DFT results

We ran r²SCAN+D3(BJ) on downeyite (SeO2) and found that its volume of the conventional unit cell is 348.3 Å³, its number of formula units Z is 8 and its volume per atom is 14.51 Å³. We ran DFT-PBE on Mn6InGaC2 (#123) and found that its unit-cell volume is 117.2 Å³, its number of atoms in the cell is 10 and its volume per atom is 11.72 Å³.